DFT results

Dy₄MgBi₅ [P3̄m1] by DFT-r2SCAN → density of Dy d states at the Fermi level 0.18 per eV per Dy atom